Simulation summary

Q: What does r²SCAN give for orthorhombic CsLuCdTe₃ (space group Cmcm)?
A: The E_f is -1.25 eV per atom.

Q: What does BEEF-vdW give for MnNi (space group P4/mmm)?
A: The E_f is -0.22 eV per atom.

Q: What does r²SCAN give for rhombohedral Li₅Ce₃S₈ (space group R-3m)?
A: The E_f is -1.83 eV per atom.

Task: estimate the SevenNet-0 (machine-learned potential) result for orthorhombic SrCa₂O₃ (space group Immm).
Answer: E_f -2.73 eV per atom